| Formula | Space group | Case | Functional | Isomer shift against EuF3 (Eu) [mm/s] | Quadrupole coupling (Eu) [mm/s] | Field gradient Vzz (Eu) [×10²¹ V/m²] | Field gradient's asymmetry (Eu) |
|---|---|---|---|---|---|---|---|
| EuO₆SiTe | P312 | 151Eu Mössbauer spectroscopy | r2SCAN | -11.6 | -18.03 | -14.3 | 0.07 |
| B₂Eu₂MnO₆ | C2/m | 151Eu Mössbauer spectroscopy | r2SCAN | -13.4 | 11.36 | 9.04 | 0.13 |